DFT results

When MgSrO4 (space group No. 97) is calculated with MACE-MPA-0 (machine-learned potential), the unit cell volume (Z = 2) is 143.4 Å³.

When VCo5Cu2 (space group No. 139) is calculated with PET-OMat-S (machine-learned potential), the unit-cell volume is 179.1 Å³ and the number of atoms in the cell is 16.

When Sr2NiCu (space group No. 160) is calculated with MACE-MPA-0 (machine-learned potential), the cell volume (hexagonal axes, Z = 3) is 367.3 Å³.

We ran PET-OMat-S (machine-learned potential) on LuSc3O6 (space group No. 148) and found that its unit-cell volume (hexagonal axes) is 393.1 Å³ and its number of atoms in the cell is 30.